Simulation summary

NaCl-type ScAs by GGA-PBE => unit cell volume 164.8 Å³, number of atoms in the cell 8
Ce₂H₂I₃Cl in P3m1, trigonal by r2SCAN+rVV10 => unit cell volume 217.8 Å³, number of atoms in the cell 8
Y₂TaO₅ (yttrium tantalum oxide) in Cm, monoclinic by r²SCAN => unit cell volume 439.0 Å³, number of formula units Z 4
Co₂CuIn intermetallic in P4/mmm, tetragonal by vdW-DF2 => unit cell volume 59.24 Å³, number of formula units Z 1
HgZn₃Te₄ (mercury zinc telluride) in Pmm2, orthorhombic by r²SCAN => unit cell volume 239.6 Å³, number of formula units Z 1
SnSi3C2Ge2 in Fmm2 by MACE-MPA-0 (machine-learned potential) (remark: doubtful: it relaxed to a cell whose proportions differ from the given one's by over 8%) => unit cell volume 532.9 Å³, number of atoms in the cell 32, volume per atom 16.65 Å³
Ca₃In₂ intermetallic in P4/mbm, tetragonal by AM05 => unit cell volume (Z = 2) 309.7 Å³
Cs2RbTlF4 in P2/m by r²SCAN => unit cell volume 195.4 Å³, number of formula units Z 1, volume per atom 24.43 Å³
K3Nb2AsSe11 in Cc by GGA-PBE => unit cell volume 2041 Å³, number of atoms in the cell 68, volume per atom 30.02 Å³
Li₃Gd₂NiSn₂ intermetallic in Pn-3m, cubic by r²SCAN => unit cell volume (16 atoms) 298.7 Å³, volume per atom 18.67 Å³
CsNbCl6 in F-43m by r²SCAN => unit cell volume 1110 Å³, number of atoms in the cell 32
alpha-GaPO₄ by SevenNet-0 (machine-learned potential) => unit cell volume (Z = 3) 246.0 Å³
ScPb₂TaO₆ (scandium lead tantalum oxide) in P4/mcc, tetragonal by SevenNet-l3i5 (machine-learned potential) => unit cell volume 274.7 Å³, number of formula units Z 2, volume per atom 13.74 Å³
Ca₂NiO₄ (calcium nickel oxide) in Fd-3m, cubic by GGA-PBEsol => unit cell volume 735.1 Å³, number of atoms in the cell 56
In₅NSb₄ in Cmmm, orthorhombic by GGA-PBEsol => unit cell volume (20 atoms) 495.6 Å³, volume per atom 24.78 Å³
AlB2-type WB₂ in P6/mmm, hexagonal by r²SCAN => unit cell volume 26.25 Å³, number of formula units Z 1
CuV4Te4 in I4/m by GGA-PBEsol => unit cell volume (18 atoms) 361.3 Å³
CdZnS2 in P-4m2 by GGA-PBE => unit cell volume 91.79 Å³, number of atoms in the cell 4
Mg2Pd3AgCd2 in P4/mmm by r²SCAN => unit cell volume (Z = 1) 134.1 Å³
ordered NiGe₀.₇₅Si₀.₂₅ in P2₁/m, monoclinic by r²SCAN => unit cell volume (16 atoms) 207.0 Å³, volume per atom 12.94 Å³
D019 SnFe₃ by r2SCAN+rVV10 => unit cell volume 111.8 Å³, number of atoms in the cell 8
ZrTi₂N₃ (zirconium titanium nitride) in P3₁12, trigonal by r²SCAN => unit cell volume 187.6 Å³, number of formula units Z 3
RbCs₃GeSi₃ in P-43n, cubic by r²SCAN => unit cell volume 2483 Å³, number of formula units Z 8
Li2Ca2MgO4 in R-3m by r²SCAN => unit cell volume (hexagonal axes, Z = 3) 292.9 Å³, volume per atom 10.85 Å³